Calculated properties

r2SCAN meta-GGA gives tetragonal Rh4SbSn3Sr2 (#115) a DOS at EF of 0.51 per eV per atom.
r2SCAN+rVV10 gives K3TlCe3S8 (R-3m) a formation energy of -1.72 eV/atom.
r2SCAN+U+rVV10 gives monoclinic AuBr8CsFe2 (#12) a V/N of 34.5 Å³/atom.
r2SCAN meta-GGA gives the (11-20) surface of BaLaAu2Sn2 (P-3m1) (9.6 Å film) a surface energy γ of 0.81 J m⁻².
r2SCAN with HSE06 band edges gives lithium incorporated on the zinc sublattice (LiZn) in orthorhombic Dy2S4Zn (#62) (in the growth that favours it most) (remark: further charges may be stable) a formation energy with the Fermi level at midgap of -0.03 eV.
r2SCAN meta-GGA predicts that tetragonal LaNNiP (#129) has a second-order elastic constant C11 of 257 GPa, a second-order elastic constant C12 of 97.8 GPa, a second-order elastic constant C13 of 99.5 GPa, a second-order elastic constant C33 of 322 GPa, a second-order elastic constant C44 of 92.8 GPa and a second-order elastic constant C66 of 77.1 GPa.
r2SCAN meta-GGA predicts that tetragonal B2RuTi2 (#127) has a V/N of 10.9 Å³/atom.
r2SCAN meta-GGA predicts that cubic Au2Nb (#227) has an electronic DOS in a window of about ±0.2 eV centered on the Fermi energy of 1.509 states/eV per atom, a G_VRH of 28.35 GPa, a Hill Young's modulus EH of 80.78 GPa, a single-crystal elastic constant C11 of 232.6 GPa, a single-crystal elastic constant C12 of 151.2 GPa and a single-crystal elastic constant C44 of 22.18 GPa.
r2SCAN meta-GGA predicts that Sn incorporated on Ge or Si sites at the boundary between the Ge layer and the underlying Si(110) (1.59×10¹⁴ per cm²) has a ΔE_seg (bulk Si → interface) of 0.00 eV, a ΔE_seg (bulk Ge → interface) of -0.02 eV, a partitioning energy (bulk Ge minus bulk Si) of 0.02 eV and an impurity-induced band-offset change (Ge minus Si) of -0.01 eV.
the study of adsorption in HSE06 (starting from r2SCAN+rVV10's structures) predicts that tetragonal AlAs3In2(116) surface (#119) has an E_ads(O) from HSE06 of 0.38 eV, an E_ads(S) from HSE06 of -0.04 eV and a HSE06 adsorption energy difference ΔE_O* − ΔE_S* of 0.42 eV.
rVV10 gives an ultrathin sheet of monoclinic Hf2Se4Te2Ti (#12) (1 layer) a cleavage energy of 0.39 J m⁻².
rev-vdW-DF2 predicts that trigonal S5TeTi3 (#157) has an electronic DOS in a window of about ±0.2 eV centered on the Fermi energy of 0.275 states/eV per atom, a G_VRH of 25.60 GPa, a Hill Young's modulus EH of 61.38 GPa, a single-crystal elastic constant C11 of 119.3 GPa, a single-crystal elastic constant C12 of 22.35 GPa and a single-crystal elastic constant C13 of 10.55 GPa.